HSE06 gives the Sr self-interstitial in ordered Ba0.25Sr0.75O (space group Cmmm) (remark: further charges may be stable) a (2+/+) thermodynamic transition level above the valence band edge of 3.76 eV and a (2+/+) thermodynamic transition level below the conduction band edge of 0.41 eV.
r²SCAN+rVV10 with HSE06 band edges gives a H interstitial defect in RbGe3As3 (space group Pnma) (remark: further charges may be stable) a (+/-) thermodynamic transition level above the valence band edge of 0.89 eV and a (+/-) thermodynamic transition level below the conduction band edge of 0.33 eV.
r²SCAN with HSE06 band edges gives a vacancy on the S sublattice in ordered BeSe0.5S0.5 (space group I-42d) (remark: further charges may be stable) a (2+/+) thermodynamic transition level above the valence band edge of 1.90 eV, a (2+/+) thermodynamic transition level below the conduction band edge of 1.80 eV, a (+/0) thermodynamic transition level above the valence band edge of 1.96 eV and a (+/0) thermodynamic transition level below the conduction band edge of 1.74 eV.
r²SCAN with HSE06 band edges predicts that N on O's site in Mo2O4(P2O7) (space group Pnma) (site 4c at 0.41 0.25 0.86) has a (+/0) thermodynamic transition level above the valence band edge of 0.41 eV, a (+/0) thermodynamic transition level below the conduction band edge of 3.81 eV, a (0/-) thermodynamic transition level above the valence band edge of 2.21 eV and a (0/-) thermodynamic transition level below the conduction band edge of 2.01 eV.
r²SCAN with HSE06 band edges gives the Sc self-interstitial in MoSc6O12 (space group R-3) (remark: further charges may be stable) a (3+/2+) thermodynamic transition level above the valence band edge of 3.00 eV, a (3+/2+) thermodynamic transition level below the conduction band edge of 0.80 eV and a (2+/+) thermodynamic transition level above the valence band edge of 3.57 eV.
r²SCAN with HSE06 band edges gives a vacancy on the In sublattice in In2ZnCu2S5 (space group Cm) (Wyckoff site 2a, x = 0.8, y = 0, z = 0.82) (remark: further charges may be stable) a (2-/3-) thermodynamic transition level above the valence band edge of 0.80 eV and a (2-/3-) thermodynamic transition level below the conduction band edge of 0.36 eV.
HSE06 gives a Li-on-Cd substitution in CdSe (space group P63mc) (Wyckoff site 2b, x = 1/3, y = 2/3, z = 0.25) (remark: further charges may be stable) a (+/-) thermodynamic transition level above the valence band edge of 0.18 eV and a (+/-) thermodynamic transition level below the conduction band edge of 1.37 eV.
r²SCAN+rVV10 with HSE06 band edges gives a H interstitial defect in ordered CdTe0.25Se0.5S0.25 (space group I-42m) a (+/-) thermodynamic transition level above the valence band edge of 1.41 eV and a (+/-) thermodynamic transition level below the conduction band edge of 0.15 eV.
HSE06 predicts that a W-on-Ta substitution in Ta2Ca4O9 (space group P21/c) (4e site (0.33, 0.51, 0.16)) has a (+/0) thermodynamic transition level above the valence band edge of 3.97 eV, a (+/0) thermodynamic transition level below the conduction band edge of 1.61 eV, a (0/-) thermodynamic transition level above the valence band edge of 4.60 eV, a (0/-) thermodynamic transition level below the conduction band edge of 0.98 eV, a (-/2-) thermodynamic transition level above the valence band edge of 5.10 eV and a (-/2-) thermodynamic transition level below the conduction band edge of 0.48 eV.
r²SCAN+rVV10 with HSE06 band edges gives a K-on-Ba substitution in NaCl-type BaS (remark: further charges may be stable) a (0/-) thermodynamic transition level above the valence band edge of 0.48 eV and a (0/-) thermodynamic transition level below the conduction band edge of 2.64 eV.
r2SCAN gives Se on S's site next to a vacancy of S in 2H-MoS2 (space group P63/mmc) (remark: Se_S–v_S(-1) has its parts in two layers) a (0/-) thermodynamic transition level above the valence band edge of 0.63 eV.
HSE06 gives a K-on-Ba substitution in ScCuBaS3 (space group Cmcm) a (0/-) thermodynamic transition level above the valence band edge of 0.03 eV and a (0/-) thermodynamic transition level below the conduction band edge of 1.74 eV.
HSE06 gives a Co-on-Mg substitution in ZnMg5O6 (space group C2/m) (Wyckoff site 2a, x = 0, y = 0, z = 0) (remark: further charges may be stable) a (2+/+) thermodynamic transition level above the valence band edge of 0.18 eV, a (2+/+) thermodynamic transition level below the conduction band edge of 5.32 eV, a (+/0) thermodynamic transition level above the valence band edge of 1.52 eV, a (+/0) thermodynamic transition level below the conduction band edge of 3.98 eV, a (0/-) thermodynamic transition level above the valence band edge of 4.69 eV and a (0/-) thermodynamic transition level below the conduction band edge of 0.82 eV.
r2SCAN gives F on O's site next to Ti on Hf's site in monoclinic HfO2 (space group P21/c) a (+/0) thermodynamic transition level above the valence band edge of 2.91 eV and a (0/-) thermodynamic transition level above the valence band edge of 4.12 eV.
HSE06 gives F on Se's site in Cd3Te2Se (space group Cc) a (+/0) thermodynamic transition level above the valence band edge of 1.46 eV and a (+/0) thermodynamic transition level below the conduction band edge of 0.01 eV.
HSE06 predicts that a N-on-O substitution in delafossite ScAgO2 has a (+/0) thermodynamic transition level above the valence band edge of 0.43 eV, a (+/0) thermodynamic transition level below the conduction band edge of 3.08 eV, a (0/-) thermodynamic transition level above the valence band edge of 1.14 eV and a (0/-) thermodynamic transition level below the conduction band edge of 2.37 eV.